crystal, symmetry, case, functional, result
Sc2Mg2AgAu2Zn(001), "P-4m2, #115", terminated by a half layer of AgAu over ScMg, r2SCAN, change in distance of the outermost Ag atoms from the slab midplane on relaxation 0.05 Å; change in distance of the outermost Au atoms from the slab midplane on relaxation -0.18 Å
copper(II) tetracyanidoborate (CuB2C8N8), "C2/m, #12", -, r²SCAN+rVV10, paramagnetic Curie–Weiss temperature -0.21 K
LaIrZn, "P-6m2, #187", uniaxially strained by +1.6% along [1-100], PET-MAD-S 1.6 (machine-learned potential), lowest optical phonon frequency at Γ (imaginary shown as negative) 55.66 cm^-1
Mn5SiO12, "Cmmm, #65", -, r2SCAN, bulk modulus 265 GPa
α-PbO2-type SnO2, Pbcn, holes, r²SCAN + SOC, S at carrier concentration 1e+18 cm⁻³ and T = 600 K 902 μV/K; S at carrier concentration 1e+19 cm⁻³ and T = 600 K 704 μV/K; S at carrier concentration 1e+20 cm⁻³ and T = 600 K 505 μV/K; S at carrier concentration 1e+21 cm⁻³ and T = 600 K 309 μV/K
Y3Pt4Al4, "Immm, #71", -, r2SCAN, ρλ figure of merit along the worst transport axis 22.8 ×10⁻¹⁶ Ω m²
TaNbGe, "Pnma, #62", -, r2SCAN, "absorption cross section per particle volume (C_abs/V) for a small sphere immersed in water, 400 to 700 nm 12 μm²/μm³; absorption cross section per particle volume (C_abs/V) for a small sphere immersed in water, 700 to 1350 nm 4.2 μm²/μm³"
PtPdCd4, "P4/mmm, #123", -, r2SCAN, N(E) within ~0.2 eV of EF 0.273 states/eV per atom
CaHfZn17, "R3m, #160", -, r2SCAN, DOS at EF with SOC 0.23 per eV per atom; cohesive energy including spin-orbit coupling 1.91 eV/atom
TiAl(110) [P4/mmm]/TiPtGe(110) [F-43m] interface, -, -, r²SCAN+rVV10, shortest interfacial contact distance 2.45 Å; dipole-induced potential shift at the interface -0.0965 eV
TiNbMoAl, "P4mm, #99", +3.6% shear deformation between [001] and [110], HSE06, lowest optical phonon frequency at Γ (imaginary shown as negative) 150.1 cm^-1
Mg5Pd2Au, Pbam, -, r2SCAN, Drude plasma energy ħΩ_p 5.76 eV; RMS Fermi velocity 8.66 ×10⁵ m/s; ρ·λ 13.5 ×10⁻¹⁶ Ω m²; smallest principal plasma frequency 5.40 eV; max. plasma freq. 6.13 eV; resistivity scaling figure of merit ρλ for the best axis 12.4 ×10⁻¹⁶ Ω m²